First-principles data

Compound	Space group	Functional	Result
monoclinic Y4Au4SiGe3	Cm	MACE-MPA-0 (machine-learned potential)	unit-cell volume 504.1 Å³; number of formula units Z 2
MgHgTe2	P3m1	PBEsol	unit cell volume 136.3 Å³; number of formula units Z 1
tetragonal lithium bismuth titanium oxide (LiBiTi2O6)	P4/mmm	PET-OMAD-S (machine-learned potential)	conventional cell volume 113.8 Å³; number of atoms in the cell 10
SrCaH2	R-3m	r2SCAN	unit cell volume (hexagonal axes) 249.0 Å³; number of atoms in the cell 12